We ran r2SCAN+rVV10 on LiGa2AlTe3 (P2/c) and found that its conventional cell volume (28 atoms) is 804.4 Å³. We ran MS0 on SbSeO (I4/mmm, no. 139) and found that its unit cell volume (Z = 4) is 230.7 Å³. We ran PET-MAD-S 1.6 (machine-learned potential) on SnSi₅C₆ (P3m1, no. 156) and found that its unit-cell volume is 135.5 Å³ and its number of atoms in the cell is 12. When AlK₂H₅ (P4/mmm, no. 123) is calculated with LDA, the unit-cell volume is 109.2 Å³ and the number of formula units Z is 1.